Computed values

Ga₂MoNb₂ [No. 127] / PBEsol+DMFT / largest long-lived d-shell local moment in the paramagnetic state 0.092 Bohr magnetons / largest instantaneous d-electron local moment 1.774 Bohr magnetons / m*/m_band 1.113
NiCoFeMn [No. 160], +4.5% biaxial strain in the (0001) plane / PBEsol+DMFT / largest long-lived d-shell local moment in the paramagnetic state 2.300 Bohr magnetons / largest instantaneous d-electron local moment 2.890 Bohr magnetons
YNbSe4 [C2/c], -2% biaxial strain in the (010) plane / PBEsol+DMFT / largest long-lived d-shell local moment in the paramagnetic state 0.000 Bohr magnetons / largest instantaneous d-electron local moment 1.664 Bohr magnetons / m*/m_band 1.046
CoPd [P4/mmm] / PBEsol+DMFT / largest long-lived d-shell local moment in the paramagnetic state 1.843 Bohr magnetons / largest instantaneous d-electron local moment 1.963 Bohr magnetons
NiPd₃Fe₄ [No. 139], -0.8% biaxial strain in the (001) plane / PBEsol+DMFT / largest long-lived d-shell local moment in the paramagnetic state 2.561 Bohr magnetons / largest instantaneous d-electron local moment 2.776 Bohr magnetons
Ga₅NiFe₄ [No. 123] / PBEsol+DMFT / largest long-lived d-shell local moment in the paramagnetic state 0.812 Bohr magnetons / largest instantaneous d-electron local moment 1.858 Bohr magnetons / m*/m_band 1.838
MnCo3Pt2Ni2 [P-4m2], at 12 GPa / PBEsol+DMFT / largest long-lived d-shell local moment in the paramagnetic state 3.463 Bohr magnetons / largest instantaneous d-electron local moment 3.652 Bohr magnetons
IrRhGe4 [P4/mmm] / PBEsol+DMFT / largest long-lived d-shell local moment in the paramagnetic state 0.000 Bohr magnetons / largest instantaneous d-electron local moment 1.147 Bohr magnetons / m*/m_band 1.012
lacunar spinel GaTi₄S₈, Br substitutional on S (Br_S) (3-fold site), 12.5% Br / PBEsol+DMFT / largest long-lived d-shell local moment in the paramagnetic state 0.382 Bohr magnetons / largest instantaneous d-electron local moment 1.558 Bohr magnetons
bismuth pyrotitanate(110) [No. 12], 5.6 Å film / PBEsol+DMFT / largest long-lived d-shell local moment in the paramagnetic state 0.000 Bohr magnetons / largest instantaneous d-electron local moment 1.221 Bohr magnetons
AlCr₄Te₈ [No. 216], neutral Te vacancy defect (Vac_Te) (3-fold site), 26-atom cell / PBEsol+DMFT / largest long-lived d-shell local moment in the paramagnetic state 3.784 Bohr magnetons / largest instantaneous d-electron local moment 3.942 Bohr magnetons
RuVHf₄N₄ [No. 8] / PBEsol+DMFT / largest long-lived d-shell local moment in the paramagnetic state 0.342 Bohr magnetons / largest instantaneous d-electron local moment 1.764 Bohr magnetons / m*/m_band 1.179
CrRh3 [I4/mmm] / PBEsol+DMFT / largest long-lived d-shell local moment in the paramagnetic state 1.532 Bohr magnetons / largest instantaneous d-electron local moment 2.575 Bohr magnetons / m*/m_band 2.101
Au₂Pd₆V [No. 12], +4.5% shear strain between [001] and [010] / PBEsol+DMFT / largest long-lived d-shell local moment in the paramagnetic state 1.639 Bohr magnetons / largest instantaneous d-electron local moment 2.395 Bohr magnetons / m*/m_band 1.967
PdFePt₂ [No. 44] / PBEsol+DMFT / largest long-lived d-shell local moment in the paramagnetic state 2.788 Bohr magnetons / largest instantaneous d-electron local moment 2.949 Bohr magnetons
ruthenium monosulfide [No. 129], freestanding sheet, 1 layer / PBEsol+DMFT / largest long-lived d-shell local moment in the paramagnetic state 0.054 Bohr magnetons / largest instantaneous d-electron local moment 1.536 Bohr magnetons / m*/m_band 1.138
WNb₂HfN₂ [No. 99], neutral Nb vacancy defect (Vac_Nb) (site 1 of 2), 24-atom cell / PBEsol+DMFT / largest long-lived d-shell local moment in the paramagnetic state 0.128 Bohr magnetons / largest instantaneous d-electron local moment 1.734 Bohr magnetons
RuB [Immm] / PBEsol+DMFT / largest long-lived d-shell local moment in the paramagnetic state 0.083 Bohr magnetons / largest instantaneous d-electron local moment 1.512 Bohr magnetons / m*/m_band 1.136
Ni₄Pd₅ [No. 71] / PBEsol+DMFT / largest long-lived d-shell local moment in the paramagnetic state 0.718 Bohr magnetons / largest instantaneous d-electron local moment 1.058 Bohr magnetons
Zn₄FePt₅ [No. 123] / PBEsol+DMFT / largest long-lived d-shell local moment in the paramagnetic state 2.810 Bohr magnetons / largest instantaneous d-electron local moment 2.959 Bohr magnetons
WC-type NbN [P-6m2], +3% shear strain between [11-20] and [1-100] / PBEsol+DMFT / largest long-lived d-shell local moment in the paramagnetic state 0.000 Bohr magnetons / largest instantaneous d-electron local moment 1.568 Bohr magnetons / m*/m_band 1.069
RuSeF [No. 156], on the lattice of RuSF / PBEsol+DMFT / largest long-lived d-shell local moment in the paramagnetic state 0.668 Bohr magnetons / largest instantaneous d-electron local moment 1.632 Bohr magnetons / m*/m_band 1.748
CuNi₄Ti [No. 216], Mo substitutional on Ti (Mo_Ti), 1 in 4 / PBEsol+DMFT / largest long-lived d-shell local moment in the paramagnetic state 0.158 Bohr magnetons / largest instantaneous d-electron local moment 1.834 Bohr magnetons
AlCu₄Co₂ [No. 12], -1% biaxial strain in the (001) plane / PBEsol+DMFT / largest long-lived d-shell local moment in the paramagnetic state 0.443 Bohr magnetons / largest instantaneous d-electron local moment 1.463 Bohr magnetons / m*/m_band 1.612
Au₄Nb [No. 166] / PBEsol+DMFT / largest long-lived d-shell local moment in the paramagnetic state 0.145 Bohr magnetons / largest instantaneous d-electron local moment 1.762 Bohr magnetons / m*/m_band 1.074
VSi [No. 198] / PBEsol+DMFT / largest long-lived d-shell local moment in the paramagnetic state 0.178 Bohr magnetons / largest instantaneous d-electron local moment 1.867 Bohr magnetons / m*/m_band 1.242
MnCuSrSe₃ [No. 63], neutral Se vacancy defect (Vac_Se) (3-fold site), 36-atom cell / PBEsol+DMFT / largest long-lived d-shell local moment in the paramagnetic state 4.320 Bohr magnetons / largest instantaneous d-electron local moment 4.381 Bohr magnetons
V₃SrO₇ [No. 59], Fe substitutional on vanadium (Fe_V) (10-fold site), 16.7% Fe / PBEsol+DMFT / largest long-lived d-shell local moment in the paramagnetic state 4.624 Bohr magnetons / largest instantaneous d-electron local moment 4.660 Bohr magnetons
SnFe₇ [No. 139] / PBEsol+DMFT / largest long-lived d-shell local moment in the paramagnetic state 2.335 Bohr magnetons / largest instantaneous d-electron local moment 2.601 Bohr magnetons
Fe3Co2Pt [P-3m1], (10-10) surface, 3.5 Å film / PBEsol+DMFT / largest long-lived d-shell local moment in the paramagnetic state 2.834 Bohr magnetons / largest instantaneous d-electron local moment 2.957 Bohr magnetons
BiIn₂Ni₂Au₂Sb [No. 6] / PBEsol+DMFT / largest long-lived d-shell local moment in the paramagnetic state 0.102 Bohr magnetons / largest instantaneous d-electron local moment 0.969 Bohr magnetons / m*/m_band 1.234
MoWO₄ [No. 65], -0.75% uniaxial strain along [001] / PBEsol+DMFT / largest long-lived d-shell local moment in the paramagnetic state 0.204 Bohr magnetons / largest instantaneous d-electron local moment 1.678 Bohr magnetons / m*/m_band 1.167